{"formula": "K1 Na2 O9 P3", "sg": "#2", "case": "(001) surface, top layer O, then 2 O", "xc": "r2SCAN", "outward displacement of the outermost O atoms relative to the slab centre [Å]": -0.12}
{"formula": "ML SnSe/ZrTe2", "xc": "r²SCAN+rVV10", "unrelaxed separation energy per unit area [J m-2]": 0.342, "sheet-to-surface distance [Å]": 3.301, "work function Φ of the contact [eV]": 5.048, "vacuum level shift on adding the 2D layer [eV]": -0.329}
{"formula": "As2 Sr1 Zn1", "sg": "#62", "xc": "r2SCAN", "volume-normalised absorption cross-section of a small spherical particle in water over 400–700 nm [μm²/μm³]": 6.3, "volume-normalised absorption cross-section of a small spherical particle in water over 700–1350 nm [μm²/μm³]": 2.7}
{"formula": "Ag2 Si1 Te3", "sg": "#9", "xc": "r²SCAN and r²SCAN+rVV10", "highest polar LO phonon frequency [cm⁻¹]": 382}
{"formula": "Hf1 Li2 N2 O2 Zr1", "sg": "#123", "xc": "r2SCAN", "calculated smallest same-k valence-to-conduction gap with SOC [eV]": 0.09}
{"formula": "Tl2SrPbBr6", "sg": "R3", "xc": "r2SCAN", "direction-averaged optical dielectric constant": 3.633, "directionally averaged long-wavelength refractive index": 1.906, "optical anisotropy Δn (n_e − n_o)": -0.040}
{"formula": "triclinic Ca2V2O7(001)/cubic GaAs(110) interface", "xc": "r²SCAN+rVV10 with HSE06 band edges", "valence-band offset (Ca2V2O7 minus GaAs) [eV]": -3.56, "conduction-band offset (Ca2V2O7 minus GaAs) [eV]": -0.358}
{"formula": "Ba1 Nb1 O6 Pa1", "sg": "#163", "xc": "r2SCAN", "in-plane (ab) hole effective mass [m_0]": 2.1, "hole mass parallel to the c-axis [m_0]": 5.2}
{"formula": "Mg9Si5", "sg": "P63/m", "case": "neutral Si vacancy, site 4e at 0 0 0.1, Si-rich", "xc": "r2SCAN", "E_form [eV]": 0.70}
{"formula": "melt-quenched amorphous (Ge0.68Ti0.32)O2", "xc": "r2SCAN", "remark": "a learned potential made the glass", "low-frequency dielectric constant": 9.074}
{"formula": "scandium dioxide (ScO2)", "sg": "#12", "xc": "r2SCAN", "density [g/cm3]": 4.04, "energy relative to competing phases [meV/atom]": 77, "cohesive energy [eV atom⁻¹]": 6.38}
{"formula": "Al1 Ba1 Ga1 S4", "sg": "#125", "case": "electrons", "xc": "HSE06 + SOC", "maximum S²σ/τ at 600 K for abs(S) ≥ 100 μV/K [×10¹⁰ W/(m K² s)]": 7.6, "maximum S²σ/τ at 900 K for abs(S) ≥ 100 μV/K [×10¹⁰ W/(m K² s)]": 16}
{"formula": "H7 Li1 Mg2 Ru1", "sg": "#194", "case": "electrons", "xc": "HSE06 + SOC", "thermoelectric power (TEP) at room temperature with doping of 1e+18 per cubic centimetre [μV/K]": -581, "thermoelectric power (TEP) at room temperature with doping of 1e+19 per cubic centimetre [μV/K]": -384, "thermoelectric power (TEP) at room temperature with doping of 1e+20 per cubic centimetre [μV/K]": -193, "thermoelectric power (TEP) at room temperature with doping of 1e+21 per cubic centimetre [μV/K]": -62}
{"formula": "D022 TaPd3", "sg": "#139", "case": "uniaxial strain ∥ [100]: +2.4%", "xc": "HSE06", "min. optical phonon freq. at Γ (imag. as negative) [cm⁻¹]": 113.6}
{"formula": "Ca3 Ga4 La1", "sg": "#123", "xc": "r2SCAN", "mean Bader atomic volume of calcium [Å^3]": 14.8, "mean Bader atomic volume of lanthanum [Å^3]": 25.1, "mean Bader atomic volume of gallium [Å^3]": 32.7}
{"formula": "Ag3 Mg1 Zn4", "sg": "#71", "case": "(011) surface, top layer a half layer of Zn, then Zn and Ag and, on the other side, top layer a half layer of Zn, then Ag", "xc": "r2SCAN", "average surface energy of the two slab faces [J m-2]": 1.06, "average isotropic surface stress (positive = tensile) [N/m]": 0.9}